Calculated properties

Within DFT-PBEsol, zinc blende HgTe (temperature: 300) is found to have a four-phonon scattering fraction for heat-carrying phonons at room temperature (BTE, PBEsol) of 64.0 % and a MFP above which phonons contribute half of κ<sub>L</sub> at room temperature from the Boltzmann transport equation with PBEsol of 92.1 nm.

Within SevenNet-0 (machine-learned potential), SnLi<sub>2</sub>O<sub>3</sub> [C2/c, #15] is found to have an enthalpy of formation of -1.9 eV atom⁻¹.